First-principles data

formula & space group & case & theory & remark & result \\
\hline
Na$_{2}$InBiCl$_{6}$ & R3 & - & HSE06+BSE & - & E$_{b}$ (lowest direct exciton) 0.900 eV; lowest dipole-allowed exciton energy 2.976 eV; refractive index at 589 nm including excitonic effects 2.293 \\
LaAg8Ga4 & I4/mmm & - & DFT-r2SCAN & - & maximum ρλ over the transport axes 18.0 ×10⁻¹⁶ Ω m² \\
AlB2-type HoB$_{2}$ & - & - & DFT-r2SCAN & - & ε′(633 nm) 3.6; imaginary part of the dielectric function at 633 nm 8.1 \\
FeNbTe$_{3}$ & P2$_{1}$/m & - & PBEsol+U & - & ε$_{∞}$ 29.5; phonon contribution to the static permittivity 0.99; index of refraction (n) 5.43; birefringence magnitude 2.781; electronic zero-frequency reflectivity R(0) 0.475; electronic polarisability 29.1 Å³ per formula unit \\
MgRhAg & P3m1 & - & DFT-r2SCAN & - & ε$_{2}$^inter(0.5 eV) 43; ε$_{2}$^inter(0.75 eV) 27; ε$_{2}$^inter(1 eV) 28; ε$_{2}$^inter(1.25 eV) 30; ε$_{2}$^inter(1.5 eV) 24; ε$_{2}$^inter(2 eV) 18 \\
Pr3BiO6 & R-3 & - & DFT-r2SCAN & 4f levels left out & calculated bandgap energy 3.08 eV \\
Mn$_{20}$Si$_{12}$C & P2/m & - & DFT-r2SCAN & - & calculated bandgap energy 0.00 eV \\
Fd-3m Bi2Sn2O7(110) on P21/c Sr2B2O5(001) & - & - & r2SCAN+rVV10 & - & work of separation per unit area 1.03 J m⁻²; minimum distance across the interface d$_{min}$ 2.07 Å; interface dipole (ID) 1.33 eV \\
Ba$_{2}$InO$_{3}$Br & P4/nmm & - & DFT-PBEsol & - & mean atomic volume 19.7 Å³/atom \\
C$_{9}$H$_{15}$NOS & P$\bar{1}$ & - & r2SCAN+rVV10 & - & principal EFG component V$_{zz}$ at the O site 16.0 ×10²¹ V/m²; asymmetry parameter of the electric field gradient at O 0.94; magnitude of C$_{Q}$(O) 9.90 MHz; highest ν$_{NQR}$(O) 2.65 MHz; principal EFG component V$_{zz}$ at the N site -10.2 ×10²¹ V/m²; asymmetry parameter of the electric field gradient at N 0.02 \\
LaAlTcO$_{5}$ & C2/c & - & DFT-r2SCAN & - & formation energy per atom -2.86 eV per atom \\
Sc6Se5 & C2/m & - & DFT-r2SCAN & - & calculated bandgap energy 0.00 eV \\
Ti3Nb2In3 & Immm & - & DFT-r2SCAN & - & titanium 3d density of states at the Fermi energy per eV per titanium atom 0.83; niobium 4d density of states at the Fermi energy per eV per niobium atom 0.73; indium 5s density of states at the Fermi energy per eV per indium atom 0.014; indium 5p density of states at the Fermi energy per eV per indium atom 0.15 \\
CaV$_{2}$O(PO$_{4}$)$_{2}$ & Pnma & - & r2SCAN+U & - & m*$_{DOS}$ (electrons) 15 mₑ; effective conduction band density of states (300 K) 1.4e+21 per cm³; CB1–CB2 separation within the CBM spin channel 0.00 eV; ΔE from CBM to opposite-spin CBM 1.24 eV; hole mass 4.3 mₑ; hole density-of-states effective mass 3.5 mₑ \\
Ag$_{4}$P$_{2}$S$_{7}$ & C2/c & Cl-on-S substitution, Wyckoff position 8f (0.0, 0.37, 0.6) & r2SCAN with HSE06 band edges & - & PL FWHM (300 K, electron capture, initial charge 0) 0.54 eV \\
Cs$_{2}$CdSi & Cmcm & in the unit cell of Cs$_{2}$ZnSi & DFT-r2SCAN & doubtful & average electron effective mass 0.49 mₑ \\